DFT results

ZrPd8 (I4/mmm, No. 139)
functional: r2SCAN
E above hull: 0.0 meV/atom
cohesive energy per atom: 4.72 eV per atom
density of states at the Fermi level: 0.82 per eV per atom
γ_band: 17.37 mJ/(mol K²)
ρ: 11.28 g/cc

HfNiIrIn (F-43m, No. 216)
functional: r2SCAN
E above hull: 57 meV/atom
cohesive energy per atom: 5.72 eV per atom
density of states at the Fermi level: 0.31 per eV per atom
γ_band: 2.92 mJ/(mol K²)
ρ: 13.9 g/cc
SOC-corrected formation energy: -0.579 eV per atom

RuGa2Al6 (P-62m, No. 189)
functional: r2SCAN
E above hull: 68 meV/atom
cohesive energy per atom: 3.93 eV per atom
density of states at the Fermi level: 0.22 per eV per atom
γ_band: 4.77 mJ/(mol K²)
ρ: 4.70 g/cc

MoCo2Ge3 (Pmc21, No. 26)
functional: r2SCAN
E above hull: 89 meV/atom
cohesive energy per atom: 4.48 eV per atom
density of states at the Fermi level: 0.40 per eV per atom
γ_band: 5.70 mJ/(mol K²)
ρ: 8.42 g/cc

ZrWFe4 (F-43m, No. 216)
functional: r2SCAN
E above hull: 159 meV/atom
cohesive energy per atom: 5.34 eV per atom
density of states at the Fermi level: 0.94 per eV per atom
γ_band: 13.26 mJ/(mol K²)
ρ: 9.95 g/cc
SOC-corrected formation energy: 0.053 eV per atom

Y2ThRu3 (P-3m1, No. 164)
functional: r2SCAN
E above hull: 7 meV/atom
cohesive energy per atom: 5.92 eV per atom
density of states at the Fermi level: 0.51 per eV per atom
γ_band: 7.26 mJ/(mol K²)
ρ: 9.69 g/cc
SOC-corrected formation energy: -0.429 eV per atom

Li4Au2CdAl (P-4m2)
functional: r2SCAN
E above hull: 0.0 meV/atom
cohesive energy per atom: 2.71 eV per atom
density of states at the Fermi level: 0.30 per eV per atom
γ_band: 5.60 mJ/(mol K²)
ρ: 7.40 g/cc
SOC-corrected formation energy: -0.494 eV per atom

SnGe3 (P-4m2, No. 115)
functional: r2SCAN
E above hull: 48 meV/atom
cohesive energy per atom: 3.68 eV per atom
density of states at the Fermi level: 0.02 per eV per atom
γ_band: 0.24 mJ/(mol K²)
ρ: 5.42 g/cc
SOC-corrected formation energy: 0.048 eV per atom

CaRu2As2 (I4/mmm, No. 139)
functional: r2SCAN
E above hull: 0.0 meV/atom
cohesive energy per atom: 4.82 eV per atom
density of states at the Fermi level: 0.27 per eV per atom
γ_band: 3.15 mJ/(mol K²)
ρ: 7.19 g/cc

In2Cr2F7 (Cmmm, No. 65)
functional: r2SCAN+U+rVV10
E above hull: 198 meV/atom
density of states at the Fermi level: 0.15 per eV per atom
γ_band: 4.0 mJ/(mol K²)
ρ: 5.14 g/cc

Sc4Zn2InGa (R-3m, No. 166)
functional: r2SCAN
E above hull: 12 meV/atom
cohesive energy per atom: 3.55 eV per atom
density of states at the Fermi level: 0.68 per eV per atom
γ_band: 12.88 mJ/(mol K²)
ρ: 5.29 g/cc

Ta2VPtN (P4/mmm, No. 123)
functional: r2SCAN
E above hull: 54 meV/atom
cohesive energy per atom: 7.07 eV per atom
density of states at the Fermi level: 0.52 per eV per atom
γ_band: 6.10 mJ/(mol K²)
ρ: 14.73 g/cc
SOC-corrected formation energy: -0.864 eV per atom